## Pd2MnSn (P4/mmm)
r2SCAN + spin-orbit coupling results
magnetic anisotropy constant: -0.51 MJ/m³
magnetic anisotropy energy: -0.21 meV per magnetic atom

## TiVMn (Amm2)
r2SCAN + spin-orbit coupling results
magnetic anisotropy constant: 0.011 MJ/m³
magnetic anisotropy energy: 0.0019 meV per magnetic atom
spin magnetisation: 0.18 T

## NiPd2 (C2/m)
r2SCAN + spin-orbit coupling results
magnetic anisotropy constant: 0.47 MJ/m³
magnetic anisotropy energy: 0.12 meV per magnetic atom
magnetic anisotropy field: 2.6 T
magnetic hardness parameter: 1.69
bound on the energy product: 41 kJ/m³
spin magnetisation: 0.45 T

## Fe6Pd12Cu (R-3)
r2SCAN + spin-orbit coupling results
magnetic anisotropy constant: -0.19 MJ/m³
magnetic anisotropy energy: -0.054 meV per magnetic atom
spin magnetisation: 1.01 T